Calculated properties

When Ni2GeSi (Pmn21, orthorhombic) is calculated with HSE06, the calculated band-gap energy is 0.00 eV.
We ran r²SCAN+rVV10 on Ni3Zn3Al (R-3m) and found that its calculated band-gap energy is 0.00 eV.
We ran WC on the Sr-Al-Ga compound Sr4Al5Ga (Amm2, orthorhombic) and found that its calculated band-gap energy is 0.00 eV.
We ran M06-2X on RbClF (I4/mmm, tetragonal) and found that its calculated band-gap energy is 7.90 eV.